r2SCAN predicts that BaGaTaO$_5$ (space group C2/c, no. 15) has a m*$_{DOS}$ (electrons) of 0.79 m0, an effective density of states in the conduction band at room temperature of 1.8e+19 per cm³, an energy separation to the next conduction band of 0.40 eV, a hole effective mass of 3.6 m0, a m$_h$* (DOS) of 6.0 m0 and an effective valence band density of states (300 K) of 3.7e+20 per cm³.
r2SCAN gives RbK2PtO4 (space group I-4m2) a Rb-site V$_{zz}$ of -1.31 ×10²¹ V/m², an EFG asymmetry parameter η at the Rb site of 0.00, a magnitude of the Rb quadrupole coupling constant of 4.24 MHz, a highest zero-field quadrupole resonance frequency of the Rb nuclei of 2.12 MHz, an O-site V$_{zz}$ of -8.90 ×10²¹ V/m² and an EFG asymmetry parameter η at the O site of 0.03.
HSE06 gives AlB$_2$N$_3$ (space group Cm, no. 8) (at 12 GPa) a theoretical E$_g$^dir of 4.549 eV.
r2SCAN+U predicts that CsCrF4 (space group P-62m) has a ρ of 4.19 g/cm^3 and an energy above the convex hull of competing phases of -23 meV per atom.
r2SCAN gives a neutral niobium vacancy in Zr$_3$NbCu$_2$ (space group P4/mmm, no. 123) (24-atom cell, from the pure elements) an energy of formation of 1.47 eV.
r2SCAN gives Pd$_4$Pt$_2$In (space group C2/m, no. 12) a second-order elastic constant C$_{46}$ of 5.9 GPa.
r2SCAN gives ScZr$_2$Co$_3$ (space group P4/mmm, no. 123) a magnetic moment of 0.37 μB/atom.
r2SCAN predicts that PuSi (plutonium monosilicide) (space group Pnma, no. 62) has a ρ of 10.08 g/cm^3, an energy above the convex hull of competing phases of -51 meV per atom, an atomisation energy per atom of 4.63 eV/atom and a D(E$_F$) of 0.40 per eV per atom. Experimentally, it has a density of 10.15 g/cm³ (FeB type, X-ray density).
PBEsol gives Ta$_2$Sn$_2$S$_7$Se (space group P3m1, no. 156) (at 1 GPa) a near-Fermi-level density of states (DOS, window half-width ≈ 0.4 eV) of 0.328 states/eV per atom.
r2SCAN predicts that Mn2Ni4Zn3 (space group P-3m1) has a ρλ product along the least favorable axis of 12.2 ×10⁻¹⁶ Ω m² and a charge-current spin polarization P$_j$ of 73 %.
RPBE gives V$_4$SiC$_2$ (space group Cmcm, no. 63) (compare: mixture) a RPBE equilibrium volume of 11.19 Å3/atom and an E$_{form}$ (GGA-RPBE) of -0.512 eV/atom.
r2SCAN gives the (11$\bar{2}$0) Bi$_6$IrO$_{12}$ surface (space group R$\bar{3}$, no. 148) (Bi termination above O and BiO, from the bulk band edges) a surface ionisation energy of 4.57 eV.